First-principles data

crystal	system	theory	remark	maximum stable defect charge q [e]
monoclinic zirconia	aluminum replacing zirconium next to magnesium replacing zirconium	HSE	the host may rearrange around Al_Zr–Mg_Zr(+2); shallow levels aren't counted	2